First-principles data

Co4AgPd3 in R-3m by DFT (PBEsol) → unit cell volume (hexagonal axes, Z = 3) 310.6 Å³
Cs2KLaP2 in Ibam, No. 72 by DFT (r2SCAN) → volume of the unit cell (24 atoms) 947.5 Å³, volume per atom 39.48 Å³
Ga4Al2P3Sb3 in P-4m2, No. 115 by DFT-LDA → unit-cell volume 283.8 Å³, number of formula units Z 1
NaCuHgSiS4 in I-4 by DFT (PBEsol) → conventional cell volume 337.8 Å³, number of atoms in the cell 16
Ge3Si3C in Cm, No. 8 by DFT (PBEsol) → volume of the conventional unit cell (Z = 4) 504.4 Å³
AgFe2GaTe4 in Aem2, No. 39 by PET-OMat-S (machine-learned potential) (remark: not the ground state) → unit cell volume (Z = 4) 961.5 Å³
NbTa2C2 in R-3m by DFT-LDA → unit cell volume (hexagonal axes) 186.4 Å³, number of atoms in the cell 15, volume per atom 12.42 Å³
Cs2Cd2PBi in P4mm, No. 99 by PET-OMAD-S (machine-learned potential) → cell volume 195.8 Å³, number of formula units Z 1
luzonite AlGa3As4 in P-43m by PET-OMat-S+D3(BJ) (machine-learned potential) → conventional cell volume (8 atoms) 183.3 Å³
In6PAs4Sb in P3m1, No. 156 by DFT (r2SCAN) → cell volume (12 atoms) 349.4 Å³, volume per atom 29.12 Å³
BiCu3S4 in Pmn2_1, No. 31 by DFT (r2SCAN) → unit-cell volume (Z = 2) 322.1 Å³, volume per atom 20.13 Å³
Hg3ZnTe4 in I-42m, No. 121 by Stillinger-Weber (force field) → unit-cell volume (16 atoms) 516.8 Å³
C4H6O2Te2 in P-1, No. 2 by rVV10 → cell volume V 365.2 Å³, number of atoms in the cell 28
CuCo2Al3 in I4/mmm, No. 139 by PET-OMAD-S (machine-learned potential) → unit-cell volume (Z = 4) 281.7 Å³
NbWTi2O8 in Pm by DFT (r2SCAN) → unit cell volume 131.5 Å³, number of formula units Z 1
Ta8In in I4/mmm, No. 139 by r2SCAN+rVV10 → volume of the conventional unit cell 328.4 Å³, number of atoms in the cell 18, volume per atom 18.24 Å³
Sc3MgNi8 in R3m by DFT (r2SCAN) → conventional cell volume (hexagonal axes, 36 atoms) 475.6 Å³
Ga3TiO6 in P-1, No. 2 by r2SCAN+U → volume of the unit cell 217.8 Å³, number of formula units Z 2, volume per atom 10.89 Å³
BaMg2O3 in P-3m1, No. 164 by DFT (r2SCAN) → volume of the unit cell (6 atoms) 76.32 Å³, volume per atom 12.72 Å³
Mg2ScAl in P4/mmm, No. 123 by DFT-LDA → unit cell volume 78.45 Å³, number of formula units Z 1
Ta4Nb7 in P-1, No. 2 by DFT (PBEsol) → unit cell volume 193.1 Å³, number of atoms in the cell 11
LiAuGe2Cl6 in R-3 by DFT (r2SCAN) → volume of the conventional unit cell (hexagonal axes) 837.0 Å³, number of formula units Z 3, volume per atom 27.90 Å³
LaYMn2CSi2 in Cm, No. 8 by hybrid DFT (HSE06) → cell volume (14 atoms) 235.5 Å³
defect chalcopyrite CdGa2S4 in I-4 by DFT-LDA → cell volume 300.3 Å³, number of formula units Z 2